{"formula": "Rb2U3O8(TeO3)2", "sg": "P-1, no. 2", "xc": "r²SCAN+rVV10", "unit cell volume (21 atoms) [Å³]": 364.6}
{"formula": "RbSrBi", "sg": "P4/nmm, no. 129", "xc": "GGA-PBE", "unit cell volume [Å³]": 293.7, "number of atoms in the cell": 6, "volume per atom [Å³]": 48.95}